{"formula": "S3O4F6", "sg": "Cm, no. 8", "xc": "r2SCAN+D4", "magnetic moment [μB per formula unit]": 0.00}
{"formula": "CaLa2Bi2", "sg": "I4/mmm, no. 139", "xc": "DFT (r2SCAN)", "magnetic moment [μB per formula unit]": 0.00}